Simulation summary

* PdAuSn2 in P-3m1, at 2 GPa: r²SCAN bulk modulus 114 GPa